First-principles data

[r²SCAN+D3(BJ)] PtSn4 [Ccce, No. 68], shear strain of +0.75% between the [010] and [001] directions: N(E) within ~0.2 eV of EF = 0.276 states/eV per atom, E_strained − E_unstrained = 0.126 meV atom⁻¹, shear stress component = 0.208 GPa
[BEEF-vdW] AlGa3N3P [Cm, No. 8]: N(E) within ~0.2 eV of EF = 0.033 states/eV per atom